DFT results

r2SCAN predicts that Mo7Ta (space group Pmmm, orthorhombic) has an energy above hull of 5 meV/atom, a cohesive energy of 5.99 eV/atom, a states at Fermi level of 0.49 per eV per atom, an unenhanced Sommerfeld coefficient of 9.20 mJ/(mol K²), a density of 11.12 g/cm³ and a formation energy with spin-orbit coupling of -0.069 eV/atom. r2SCAN predicts that ScHfRh2 (space group Fm-3m) has an energy above hull of 22 meV/atom, a cohesive energy of 6.31 eV/atom, a states at Fermi level of 0.78 per eV per atom, an unenhanced Sommerfeld coefficient of 7.36 mJ/(mol K²), a density of 10.54 g/cm³ and a formation energy with spin-orbit coupling of -0.991 eV/atom. r2SCAN predicts that Sn12La3Ca (space group P4/mmm, tetragonal) has an energy above hull of 15 meV/atom, a cohesive energy of 3.82 eV/atom, a states at Fermi level of 0.57 per eV per atom, an unenhanced Sommerfeld coefficient of 21.6 mJ/(mol K²), a density of 7.13 g/cm³ and a formation energy with spin-orbit coupling of -0.508 eV/atom. r2SCAN predicts that CoVAs (space group F-43m, cubic) has an energy above hull of 69 meV/atom, a cohesive energy of 4.46 eV/atom, a states at Fermi level of 0.80 per eV per atom, an unenhanced Sommerfeld coefficient of 5.64 mJ/(mol K²) and a density of 7.35 g/cm³. r2SCAN predicts that AuGdSi (space group P63/mmc, hexagonal) has an energy above hull of 0.0 meV/atom, a cohesive energy of 4.92 eV/atom, a states at Fermi level of 0.34 per eV per atom, an unenhanced Sommerfeld coefficient of 2.43 mJ/(mol K²), a density of 9.98 g/cm³ and a formation energy with spin-orbit coupling of -0.912 eV/atom. r2SCAN predicts that Ga12PtY4 (space group Im-3m, cubic) has an energy above hull of 0.0 meV/atom, a cohesive energy of 3.98 eV/atom, a states at Fermi level of 0.19 per eV per atom, an unenhanced Sommerfeld coefficient of 7.7 mJ/(mol K²), a density of 7.31 g/cm³ and a formation energy with spin-orbit coupling of -0.669 eV/atom. r2SCAN predicts that AuScY2C (space group P4/mmm, tetragonal) has an energy above hull of 79 meV/atom, a cohesive energy of 5.27 eV/atom, a states at Fermi level of 0.85 per eV per atom, an unenhanced Sommerfeld coefficient of 10.05 mJ/(mol K²), a density of 6.81 g/cm³ and a formation energy with spin-orbit coupling of -0.631 eV/atom. r2SCAN gives MnNiPtAl (space group I-4m2) an energy above hull of 6 meV/atom, a cohesive energy of 5.00 eV/atom, a states at Fermi level of 0.31 per eV per atom, an unenhanced Sommerfeld coefficient of 2.88 mJ/(mol K²), a density of 10.41 g/cm³ and a formation energy with spin-orbit coupling of -0.705 eV/atom. r2SCAN gives AlPd4Ti (space group C2/m, monoclinic) an energy above hull of 47 meV/atom, a cohesive energy of 4.81 eV/atom, a states at Fermi level of 0.48 per eV per atom, an unenhanced Sommerfeld coefficient of 6.72 mJ/(mol K²) and a density of 9.35 g/cm³. r2SCAN predicts that Ba4Sr3Ca4 (space group C2/m) has an energy above hull of 32 meV/atom, a cohesive energy of 1.97 eV/atom, a states at Fermi level of 0.96 per eV per atom, an unenhanced Sommerfeld coefficient of 24.8 mJ/(mol K²) and a density of 2.74 g/cm³. r2SCAN predicts that IrMn2Ti3 (space group P4/mmm, tetragonal) has an energy above hull of 25 meV/atom, a cohesive energy of 5.08 eV/atom, a states at Fermi level of 0.44 per eV per atom, an unenhanced Sommerfeld coefficient of 6.30 mJ/(mol K²), a density of 9.00 g/cm³ and a formation energy with spin-orbit coupling of -0.472 eV/atom. r2SCAN+rVV10 gives LaPtBi (space group P63mc) an energy above hull of 68 meV/atom, a cohesive energy of 5.38 eV/atom, a states at Fermi level of 0.11 per eV per atom, an unenhanced Sommerfeld coefficient of 0.81 mJ/(mol K²), a density of 11.53 g/cm³ and a formation energy with spin-orbit coupling of -1.027 eV/atom. r2SCAN gives PtBaSi4 (space group C2/m, monoclinic) an energy above hull of 110 meV/atom, a cohesive energy of 4.84 eV/atom, a states at Fermi level of 0.17 per eV per atom, an unenhanced Sommerfeld coefficient of 2.40 mJ/(mol K²), a density of 6.09 g/cm³ and a formation energy with spin-orbit coupling of -0.434 eV/atom. r2SCAN predicts that FeRhIr (space group I4mm) has an energy above hull of 84 meV/atom, a cohesive energy of 5.82 eV/atom, a states at Fermi level of 0.96 per eV per atom, an unenhanced Sommerfeld coefficient of 6.75 mJ/(mol K²), a density of 14.5 g/cm³ and a formation energy with spin-orbit coupling of -0.086 eV/atom. r2SCAN predicts that CuNi3U2Si4 (space group P-4m2, tetragonal) has an energy above hull of 1 meV/atom, a cohesive energy of 5.38 eV/atom, a states at Fermi level of 0.59 per eV per atom, an unenhanced Sommerfeld coefficient of 13.9 mJ/(mol K²), a density of 9.13 g/cm³ and a formation energy with spin-orbit coupling of -0.639 eV/atom. r2SCAN gives Y2NiAuC (space group P4/mmm) an energy above hull of 42 meV/atom, a cohesive energy of 5.41 eV/atom, a states at Fermi level of 0.63 per eV per atom, an unenhanced Sommerfeld coefficient of 7.45 mJ/(mol K²), a density of 8.12 g/cm³ and a formation energy with spin-orbit coupling of -0.634 eV/atom. r2SCAN gives Y12Ni6Sn (space group Im-3) an energy above hull of 0.0 meV/atom, a cohesive energy of 4.62 eV/atom, a states at Fermi level of 0.86 per eV per atom, an unenhanced Sommerfeld coefficient of 38.4 mJ/(mol K²), a density of 5.54 g/cm³ and a formation energy with spin-orbit coupling of -0.381 eV/atom. r2SCAN predicts that Sr3Sn13 (space group Amm2) has an energy above hull of 116 meV/atom, a cohesive energy of 3.21 eV/atom, a states at Fermi level of 0.44 per eV per atom, an unenhanced Sommerfeld coefficient of 16.6 mJ/(mol K²), a density of 6.33 g/cm³ and a formation energy with spin-orbit coupling of -0.223 eV/atom. r2SCAN predicts that InTi3Hf2 (space group Pmc21, orthorhombic) has an energy above hull of 84 meV/atom, a cohesive energy of 4.91 eV/atom, a states at Fermi level of 0.86 per eV per atom, an unenhanced Sommerfeld coefficient of 12.12 mJ/(mol K²), a density of 8.60 g/cm³ and a formation energy with spin-orbit coupling of -0.053 eV/atom. r2SCAN predicts that Y4RuZn (space group F-43m) has an energy above hull of 41 meV/atom, a cohesive energy of 4.32 eV/atom, a states at Fermi level of 0.80 per eV per atom, an unenhanced Sommerfeld coefficient of 11.34 mJ/(mol K²) and a density of 5.73 g/cm³. r2SCAN gives TiNi6Ge (space group P4/mmm) an energy above hull of 2 meV/atom, a cohesive energy of 4.91 eV/atom, a states at Fermi level of 0.33 per eV per atom, an unenhanced Sommerfeld coefficient of 6.16 mJ/(mol K²) and a density of 8.76 g/cm³. r2SCAN+rVV10 predicts that BiSn (space group I-4m2, tetragonal) has an energy above hull of 91 meV/atom, a cohesive energy of 2.92 eV/atom, a states at Fermi level of 0.53 per eV per atom, an unenhanced Sommerfeld coefficient of 2.48 mJ/(mol K²), a density of 8.97 g/cm³ and a formation energy with spin-orbit coupling of 0.105 eV/atom. r2SCAN predicts that Ni5ZnAl2 (space group Cmmm) has an energy above hull of 0.0 meV/atom, a cohesive energy of 4.45 eV/atom, a states at Fermi level of 0.24 per eV per atom, an unenhanced Sommerfeld coefficient of 4.48 mJ/(mol K²) and a density of 7.61 g/cm³. r2SCAN predicts that Ga2In2Ag (space group P4/mbm, tetragonal) has an energy above hull of 123 meV/atom, a cohesive energy of 2.59 eV/atom, a states at Fermi level of 0.39 per eV per atom, an unenhanced Sommerfeld coefficient of 4.65 mJ/(mol K²) and a density of 7.41 g/cm³. r2SCAN gives Ga2Pd4YCa (space group P-6m2, hexagonal) an energy above hull of 34 meV/atom, a cohesive energy of 4.37 eV/atom, a states at Fermi level of 0.48 per eV per atom, an unenhanced Sommerfeld coefficient of 9.04 mJ/(mol K²) and a density of 7.61 g/cm³. r2SCAN+rVV10 gives ScPdBaSe3 (space group Pnma, orthorhombic) an energy above hull of 51 meV/atom, a cohesive energy of 4.83 eV/atom, a states at Fermi level of 0.30 per eV per atom, an unenhanced Sommerfeld coefficient of 4.20 mJ/(mol K²) and a density of 5.86 g/cm³. r2SCAN predicts that LaTi2Rh2 (space group I4/mmm) has an energy above hull of 40 meV/atom, a cohesive energy of 5.52 eV/atom, a states at Fermi level of 0.93 per eV per atom, an unenhanced Sommerfeld coefficient of 10.90 mJ/(mol K²) and a density of 7.34 g/cm³. r2SCAN gives Nb4P3 (space group Cmcm, orthorhombic) an energy above hull of 22 meV/atom, a cohesive energy of 6.14 eV/atom, a states at Fermi level of 0.44 per eV per atom, an unenhanced Sommerfeld coefficient of 7.21 mJ/(mol K²) and a density of 6.87 g/cm³. r2SCAN predicts that Y4NbN5 (space group I4) has an energy above hull of 73 meV/atom, a cohesive energy of 6.45 eV/atom, a states at Fermi level of 0.27 per eV per atom, an unenhanced Sommerfeld coefficient of 6.4 mJ/(mol K²) and a density of 6.30 g/cm³. r2SCAN gives Sc4CuAu3 (space group R-3m) an energy above hull of 6 meV/atom, a cohesive energy of 4.50 eV/atom, a states at Fermi level of 0.59 per eV per atom, an unenhanced Sommerfeld coefficient of 11.04 mJ/(mol K²), a density of 9.18 g/cm³ and a formation energy with spin-orbit coupling of -0.742 eV/atom. r2SCAN gives FeHfB4 (space group Pbam, orthorhombic) an energy above hull of 14 meV/atom, a cohesive energy of 6.57 eV/atom, a states at Fermi level of 0.25 per eV per atom, an unenhanced Sommerfeld coefficient of 3.54 mJ/(mol K²), a density of 8.91 g/cm³ and a formation energy with spin-orbit coupling of -0.607 eV/atom. r2SCAN predicts that Ru4Zr3P4 (space group Immm, orthorhombic) has an energy above hull of 42 meV/atom, a cohesive energy of 6.15 eV/atom, a states at Fermi level of 0.42 per eV per atom, an unenhanced Sommerfeld coefficient of 10.8 mJ/(mol K²) and a density of 8.05 g/cm³.